According to hybrid DFT (HSE06), CoAuF6 (-212) (space group P-1, no. 2) (terminated by a half layer of F, with a half layer of F and F beneath, from the bulk band edges) has a surface IP of 10.7 eV. At the hybrid DFT (HSE06) level, the (10-11) surface of RbHoSe2 (space group R-3m) (ending in half a plane of Rb over Se, from the bulk band edges) (remark: 4f levels left out) shows a surface IP of 4.6 eV. At the hybrid DFT (HSE06) level, LaGaTiO5 (100) (space group C2/c, no. 15) (O-terminated, with O and LaGaTiO beneath, from the bulk band edges) shows a surface IP of 7.3 eV. According to DFT (PBEsol), CsScS2 (11-20) (space group R3m, no. 160) (9.6 Å thin film) has a surface IP of 3.9 eV.